Simulation summary

1. TbPt4In [F-43m], (110) surface, ending in 2 Pt over TbPt2In: r2SCAN meta-GGA E_vac − EF 4.4 eV
2. Ni₂As [Fm3̄m], platinum-for-nickel substitution (Pt_Ni), substitution level 1/16: MACE-MPA-0 (machine-learned potential) ΔE_sub 0.3 eV
3. Ca₂IrH₅ [I4mm]: r2SCAN meta-GGA ΔHf -0.7 eV per atom
4. Cu₂SiO₃ [Imm2], n-type carriers: HSE06+SOC Seebeck coefficient α for a doping density of 1e+18/cm³ at 600 K -514 uV/K, Seebeck coefficient α for a doping density of 1e+19/cm³ at 600 K -317 uV/K, Seebeck coefficient α for a doping density of 1e+20/cm³ at 600 K -139 uV/K
5. Sc₄MoIr₃ [I4/mmm]: rev-vdW-DF2 ΔHf -0.7 eV per atom
6. Nb₂W₃Mo₂ [R3̄m]: r2SCAN meta-GGA G-modulus 116 GPa, E 303 GPa, Poisson's ratio 0.31, calculated density 13.5 g/cm3, bulk modulus under hydrostatic loading 265 GPa, universal anisotropy factor AU 0.26
7. LaPd₃Pt₂ [P6/mmm]: r2SCAN meta-GGA number of 5d electrons per platinum atom in filled states 9.0, centre of gravity of the occupied Pt 5d states with respect to the Fermi energy -2.85 eV
8. lithium monophosphide (LiP) [P2₁/c]: HSE06+SOC S (undoped, second-best conducting axis, 900 K) 600 uV/K, intrinsic S at T = 900 K along the principal axis with the smallest σ -482 uV/K